Calculated properties

formula & symmetry & theory & bulk modulus [GPa] \\
\hline
La4Pd3Zn & Pmm2 & DFT (r2SCAN) & 61 \\
Ca-Ni-In compound CaNi$_{4}$In$_{6}$ & I$\bar{4}$2m & DFT (r2SCAN) & 90 \\